TiOCl [Pmmn] | r²SCAN+U+rVV10 | electric field gradient (EFG) V$_{zz}$ at titanium nuclei 1.94 ×10²¹ V/m² | electric field gradient asymmetry η at the titanium nucleus 0.96 | size of the Ti NMR quadrupolar coupling C$_{Q}$ 11.6 MHz | position of the highest-frequency peak in the titanium NQR spectrum 2.24 MHz | electric field gradient (EFG) V$_{zz}$ at oxygen nuclei -1.70 ×10²¹ V/m² | electric field gradient asymmetry η at the oxygen nucleus 0.24
HfZrGe2O8 [I-4m2], +3% biaxial strain in the (100) plane | r2SCAN meta-GGA | computed electronic band gap 4.7 eV
amorphous 80Ta$_{2}$O$_{5}$·14Y$_{2}$O$_{3}$·6Al$_{2}$O$_{3}$ | r²SCAN+rVV10 (remark: a learned potential made the glass; this method failed its lab check; its conductivities tend to be low) | Allen-Feldman thermal conductivity at 600 K 0.812 W/m-K
WNi$_{14}$Ga [P4/mmm] | r2SCAN meta-GGA | net μ$_{spin}$ (SOC) 6.03 μB per formula unit
CdGaSbSe [R3m] | r²SCAN + SOC (remark: The undoped crystal's own electrons and holes change the coefficient by 10 μV/K or more up to 10¹⁸ per cm³ at 600 K and up to 10¹⁸ at 900 K, and the second set's often at heavier doping and lower temperature too. Those values hang on the gap, and on giving electrons and holes the same relaxation time. r2SCAN usually makes a gap too narrow. HSE06 gives these bands a gap of 0.74 eV) | Seebeck coefficient at zero doping and T = 300 K -288 uV/K | Seebeck coefficient at zero doping and T = 600 K -194 uV/K | Seebeck coefficient at zero doping and T = 900 K -150 uV/K
RbMnF$_{4}$·H$_{2}$O [C2/c] | r²SCAN+U | modulus of rigidity (G) 12.6 GPa | Young modulus 32.5 GPa | ν 0.29 | mass density 3.41 g/cc | bulk modulus 22.5 GPa | A^U 1.8
ordered ZnTe$_{0.5}$Se$_{0.5}$ [Cm], $\mathrm{Se_{Zn}}$ defect, 2a site, fractional coordinates 0.24, 0, 0.75, growth limit where the defect forms most readily | r²SCAN+rVV10 with HSE06 band edges | defect formation energy ΔH$_{D}$,q (q = +2, E$_{F}$ = E$_{V}$) 2.14 eV | defect formation energy ΔH$_{D}$,q (q = +1, E$_{F}$ = E$_{V}$) 2.09 eV | defect formation energy ΔH$_{D}$,q (q = 0, E$_{F}$ = E$_{V}$) 2.48 eV | defect formation energy ΔH$_{D}$,q (q = -1, E$_{F}$ = E$_{V}$) 3.88 eV | defect formation energy ΔH$_{D}$,q (q = -2, E$_{F}$ = E$_{V}$) 5.30 eV
Ca2PdO4 [Pbam], Li on Ca's site, in equilibrium with the phases into which the crystal would decompose | r²SCAN with HSE06 band edges (remark: further charges may be stable) | defect formation energy ΔH$_{D}$,q (q = +1, E$_{F}$ = E$_{V}$) 1.90 eV | defect formation energy ΔH$_{D}$,q (q = 0, E$_{F}$ = E$_{V}$) 1.65 eV | defect formation energy ΔH$_{D}$,q (q = -1, E$_{F}$ = E$_{V}$) 2.12 eV
Al11O15N [P1] | r²SCAN+rVV10 | formation energy from the elements -3.2 eV per atom
Y3Mg3RhPd2 [P-62m] | r2SCAN meta-GGA | electric field gradient (EFG) V$_{zz}$ at rhodium nuclei 2.48 ×10²¹ V/m² | electric field gradient asymmetry η at the rhodium nucleus 0.00 | electric field gradient (EFG) V$_{zz}$ at palladium nuclei 6.22 ×10²¹ V/m² | electric field gradient asymmetry η at the palladium nucleus 0.00 | size of the Pd NMR quadrupolar coupling C$_{Q}$ 99.2 MHz | position of the highest-frequency peak in the palladium NQR spectrum 29.8 MHz
NiNb$_{3}$F$_{18}$ [P321] | HSE06 hybrid DFT | computed E$_{g}$^SOC 3.28 eV
La$_{3}$BiN [P$\bar{1}$] | r²SCAN+rVV10 | average volume of lanthanum atoms by Bader partitioning 26.5 Å³ | average volume of bismuth atoms by Bader partitioning 42.7 Å³ | average volume of nitrogen atoms by Bader partitioning 14.5 Å³
In$_{8}$Bi$_{3}$P$_{5}$ [I$\bar{4}$m2] | PET-OMat-S (machine-learned potential) (remark: metallic, and in good metals electrons carry most of the heat; the lattice part leaves out scattering by electrons, so may be too high) | isotropic average of the lattice thermal conductivity tensor at 300 K 2.579 W/m-K | lattice thermal conductivity perpendicular to the c axis at 300 K 2.449 W/m-K | c-axis κ$_{lat}$ at 300 K 2.840 W/m-K | isotropic average of the lattice thermal conductivity tensor at 300 K in the absence of isotopic disorder 2.582 W/m-K
ZrAg$_{2}$ [P6/mmm] | r2SCAN meta-GGA | absorption cross section per unit volume of a small sphere in water from 400 to 700 nm 16 μm²/μm³ | absorption cross section per unit volume of a small sphere in water from 700 to 1350 nm 5.0 μm²/μm³
Y$_{5}$PdAu$_{4}$ [P4/mmm] | r2SCAN meta-GGA | color coordinate L* 67 | redness (a*) 16 | colour coordinate b* 9 | chroma (C*$_{ab}$) 18
Rb2AuO2 [I4/mmm] | r²SCAN+rVV10 | magnetic moment per atom 0.0 μB per atom